At the HSE12s level, Ti6In2N (P-3m1) shows a unit cell volume (9 atoms) of 144.6 Å³.